Computed values

Compound	Space group	Case	Theory	Result
MoLaO3	Pnma	temperature: 300, grain: 50	Boltzmann equation in r2SCAN+U	mean fractional linewidth ⟨Γ/ω⟩ at T = 300 K from the r2SCAN+U phonon Boltzmann equation 2.20 %; off-diagonal share of the phonon thermal conductivity at 300 K in an r2SCAN+U BTE calculation 7.00 %
VFeMg30O32	P4/mmm	-	Boltzmann equation in r2SCAN+U	mean fractional linewidth ⟨Γ/ω⟩ at T = 300 K from the r2SCAN+U phonon Boltzmann equation 0.81 %